First-principles data

r²SCAN+U shifted to the HSE06 gap run on K3Ni2PaO6 [C2/m] finished: optical absorption edge at 1 μm⁻¹ (direct transitions only) = 5.05 eV, calculated onset–gap separation (E_onset − E_gap) = 0.26 eV, optical absorption edge at 10 μm⁻¹ (direct transitions only) = 5.76 eV, absorption coefficient at 589 nm from direct transitions = 0.00 per μm, maximum theoretical PV efficiency for a 0.5-micrometer-thick absorber (direct absorption only) = 0.0 %
r²SCAN+rVV10 shifted to the HSE06 gap run on Tl2ZnSnCl6 [P1] finished: optical absorption edge at 1 μm⁻¹ (direct transitions only) = 3.82 eV, calculated onset–gap separation (E_onset − E_gap) = 0.02 eV, optical absorption edge at 10 μm⁻¹ (direct transitions only) = 4.21 eV, absorption coefficient at 589 nm from direct transitions = 0.00 per μm, maximum theoretical PV efficiency for a 0.5-micrometer-thick absorber (direct absorption only) = 0.2 %
r²SCAN shifted to the HSE06 gap + SOC run on Li2ZnI4 [Pnma] finished: optical absorption edge at 1 μm⁻¹ (direct transitions only) = 4.09 eV, calculated onset–gap separation (E_onset − E_gap) = 0.12 eV, optical absorption edge at 10 μm⁻¹ (direct transitions only) = 4.73 eV, absorption coefficient at 589 nm from direct transitions = 0.00 per μm, maximum theoretical PV efficiency for a 0.5-micrometer-thick absorber (direct absorption only) = 0.0 %
r²SCAN+U shifted to the HSE06 gap run on BaFePuO6 [P-31c] finished: optical absorption edge at 1 μm⁻¹ (direct transitions only) = 2.78 eV, calculated onset–gap separation (E_onset − E_gap) = 0.06 eV, optical absorption edge at 10 μm⁻¹ (direct transitions only) = 2.82 eV, absorption coefficient at 589 nm from direct transitions = 0.00 per μm, maximum theoretical PV efficiency for a 0.5-micrometer-thick absorber (direct absorption only) = 7.2 %